DFT results

Calculations on glassy Sn0.31Ge0.28In0.22Ga0.19O1.795 with r²SCAN+rVV10 (remark: a learned potential made the glass; this method failed its lab check; its conductivities tend to be low) yield an Allen-Feldman thermal conductivity at 100 K of 0.408 W/mK, an Allen-Feldman thermal conductivity at 150 K of 0.537 W/mK, an Allen-Feldman thermal conductivity at 200 K of 0.624 W/mK, an Allen-Feldman thermal conductivity at 250 K of 0.685 W/mK, an Allen-Feldman thermal conductivity at 400 K of 0.781 W/mK and an Allen-Feldman thermal conductivity at 500 K of 0.812 W/mK.
Calculations on glassy Hf0.93Al0.07O1.96 with r²SCAN+rVV10 (remark: a learned potential made the glass; this method failed its lab check; its conductivities tend to be low) yield an Allen-Feldman thermal conductivity at 100 K of 0.421 W/mK, an Allen-Feldman thermal conductivity at 150 K of 0.584 W/mK, an Allen-Feldman thermal conductivity at 200 K of 0.712 W/mK, an Allen-Feldman thermal conductivity at 250 K of 0.806 W/mK, an Allen-Feldman thermal conductivity at 400 K of 0.961 W/mK and an Allen-Feldman thermal conductivity at 500 K of 1.01 W/mK.
With r²SCAN+rVV10, we obtain for glassy Al0.57Si0.23Mg0.2O1.515 (remark: a learned potential made the glass; this method failed its lab check; its conductivities tend to be low) an Allen-Feldman thermal conductivity at 100 K of 0.530 W/mK, an Allen-Feldman thermal conductivity at 150 K of 0.809 W/mK, an Allen-Feldman thermal conductivity at 200 K of 1.02 W/mK, an Allen-Feldman thermal conductivity at 250 K of 1.16 W/mK, an Allen-Feldman thermal conductivity at 400 K of 1.41 W/mK and an Allen-Feldman thermal conductivity at 500 K of 1.49 W/mK.